tetragonal KNa$_{2}$Hg$_{4}$ [I4/mmm, No. 139]; DFT (r2SCAN); calculated band gap: 0.00 eV
quartz (silica) [P3$_{2}$21, No. 154], Hf$_{\mathrm{Si}}$–S$_{\mathrm{O}}$ pair; PBE0 (remark: Hf_Si–S_O(+3) may not be converged; the host may rearrange around Hf_Si–S_O(+2)); transition level above valence band (+3/+2): 1.22 eV
monoclinic La$_{2}$RuAg [P2/m, No. 10]; DFT (r2SCAN); elastic constant (C44): 23.7 GPa; elastic constant (C55): 18.2 GPa; elastic constant (C66): 10.5 GPa; elastic constant (C15): -0.1 GPa; elastic constant (C25): 19.4 GPa; elastic constant (C35): 4.8 GPa
monoclinic KPb$_{4}$O$_{8}$ [Cm, No. 8]; DFT (r2SCAN); energy of formation: -1.10 eV/atom
tetragonal ordered SrCuSb$_{0.75}$As$_{0.25}$ [I4mm, No. 107]; SevenNet-l3i5 (machine-learned potential); shear modulus (Hill average): 16.29 GPa; Young's modulus (Hill average): 41.90 GPa; highest zone-centre vibration of the computed cell: 150.4 cm⁻¹; energy of mixing from SrCuAs and SrCuSb in the P4/nmm structure: 7.225 meV/atom; Poisson's ratio (Hill average): 0.286; longitudinal speed of sound in a polycrystal: 3.096 km/s
monoclinic NiPt$_{2}$O$_{2}$(AsO$_{4}$) [C2/c, No. 15]; r2SCAN+U; mean Bader charge (Ni): 1.37 e; mean Bader charge (Pt): 1.37 e; mean Bader charge (As): 1.93 e; mean Bader charge (O): -1.01 e
trigonal CdGe$_{2}$Se$_{2}$ [P$\bar{3}$m1, No. 164]; r2SCAN+rVV10; energy of formation: -0.35 eV/atom
hexagonal Ti$_{5}$GaSb$_{3}$ [P6$_{3}$/mcm, No. 193]; DFT (r2SCAN); resistivity times mean free path along worst axis: 32.8 ×10⁻¹⁶ Ω m²
hexagonal Mo$_{2}$Ga$_{2}$C [P6$_{3}$/mmc, No. 194], Sn$_{\mathrm{Ga}}$, 1 in 16; DFT (r2SCAN); lattice constant a: 3.061 Å; lattice constant c: 17.98 Å; mean distance from the doped site to its 10 nearest neighbours: 2.933 Å; change in volume per atom: 1.158 %
rhombohedral Sr$_{2}$CaPt$_{7}$Al$_{2}$ [R$\bar{3}$m, No. 166]; DFT (r2SCAN); field gradient Vzz (Sr): 0.11 ×10²¹ V/m²; field gradient's asymmetry (Sr): 0.00; quadrupole coupling size (Sr): 0.843 MHz; highest NQR line (Sr): 0.140 MHz; field gradient Vzz (Ca): 1.90 ×10²¹ V/m²; field gradient's asymmetry (Ca): 0.00
Sc2Co5ZnB2 [#127]; DFT (r2SCAN); energy of formation: -0.38 eV/atom
orthorhombic Ba$_{2}$CuF$_{6}$ [Cmce, No. 64], at 300 K; DFT (r2SCAN); median free path (heat carriers): 2.7 nm; median speed (heat carriers): 1.8 km/s; median lifetime (heat carriers): 1.6 ps
rhombohedral RhPd$_{3}$As$_{8}$ [R$\bar{3}$, No. 148]; DFT-PBEsol; elastic constant C33: 180.0 GPa; elastic constant C44: 59.50 GPa; Poisson's ratio (Hill average): 0.344; longitudinal speed of sound in a polycrystal: 4.975 km/s; transverse speed of sound in a polycrystal: 2.424 km/s; elastic Debye temperature: 311.3 K
triclinic C$_{12}$H$_{12}$N$_{10}$O$_{10}$S$_{2}$Zn [P$\bar{1}$, No. 2]; r2SCAN and r2SCAN+rVV10; electronic permittivity: 2.65; ionic permittivity: 1.40; refractive index: 1.63; birefringence: 0.153; reflectance below the gap: 0.057; electronic polarisability: 42.2 Å³ per formula unit
Ti3W(PO4)6 [R3], (11-23) surface; HSE06, as a correction to r2SCAN+U+rVV10 (remark: a learned potential puts a cut that couldn't be used 0.29 J/m² lower); surface ionisation energy by HSE06: 9.82 eV; surface electron affinity by HSE06 at the most stable face: 5.83 eV
monoclinic ordered CaSe$_{0.2}$S$_{0.8}$ [C2/m, No. 12], at 300 K; DFT (r2SCAN); lattice thermal conductivity (a): 9.3 W/(m K); lattice thermal conductivity (b): 12 W/(m K); lattice thermal conductivity (c): 9.2 W/(m K)
ZrAg2Zn3 [P4/mmm]; DFT (r2SCAN); volume: 16.4 Å³/atom
tetragonal ordered Mg$_{0.5}$Hg$_{0.5}$SiP$_{2}$ [I$\bar{4}$, No. 82], O$_{\mathrm{P}}$, in the growth that favours it most; r2SCAN with HSE06 band edges (remark: further charges may be stable); formation energy with Fermi level in mid gap: 2.27 eV
monoclinic RbSnICl$_{2}$ [P2$_{1}$/m, No. 11], 119Sn Mössbauer effect; r2SCAN+rVV10; isomer shift against CaSnO3 or SnO2 (Sn): 3.34 mm/s; quadrupole splitting (Sn): 1.26 mm/s; field gradient Vzz (Sn): -15.2 ×10²¹ V/m²; field gradient's asymmetry (Sn): 0.14
CoNiPd [I4mm]; DFT (r2SCAN); site moments (Co): 2.11 μB; site moments (Ni): 0.84 μB; site moments (Pd): 0.29 μB
Fd-3m ScNi2(111) on R-3c NaNO3(0001); r2SCAN+rVV10; shortest distance across: 1.81 Å; interface dipole: -0.11 eV
rhombohedral BaCaCuIn [R3m, No. 160]; DFT-PBEsol (remark: without LO-TO splitting); top optical phonon: 168 cm-1
monoclinic potassium dihydrogen phosphate (KH$_{2}$PO$_{4}$) [P2/c, No. 13]; DFT (r2SCAN); electron density of states mass: 0.53 m_e; effective density of conduction states at 300 K: 9.7e+18 per cm³; distance to the next conduction band: 2.26 eV; hole mass: 40 m_e; hole density of states mass: 29 m_e; effective density of valence states at 300 K: 3.9e+21 per cm³
trigonal LiCu$_{5}$Br$_{6}$ [P3m1, No. 156]; r2SCAN with spin–orbit coupling; r2SCAN gap with the coupling: 1.50 eV